Experimentally, MnO (rock-salt, Fm-3m) has a Néel temperature of 122 K. When MnO (manganese monoxide) (space group #205) (transition: Néel) is calculated with r2SCAN+U fit to orders, Monte Carlo, the Néel temperature T_N from a fit to the energies of magnetic orderings is 495 K. We ran r2SCAN+U+rVV10 fit to orders, Monte Carlo on Mn₂VF₆ (space group #136) (transition: Néel) and found that its Néel temperature T_N from a fit to the energies of magnetic orderings is 43 K. Experiment gives KMnF3 (Pm-3m) a Néel temperature of 88.3 K (single crystal, magnetic torsion). When cubic perovskite potassium manganese trifluoride (space group #221) (transition: Néel) is calculated with r2SCAN+U fit to orders, Monte Carlo, the Néel temperature T_N from a fit to the energies of magnetic orderings is 88 K. We ran r2SCAN+U fit to orders, Monte Carlo on K2NiPdF6 (space group P4/mbm) and found that its Néel temperature T_N from a fit to the energies of magnetic orderings is 493 K.